Crystal; Space group; Case; Functional; Interstitial helium binding energy [eV]; Relaxation volume of one He interstitial [Å3]; ΔM_tot of the cell on adding one He atom [μ_B]
RuO3; P6_322; He_i defect; DFT (r2SCAN); -1.19; 5.2; 0.00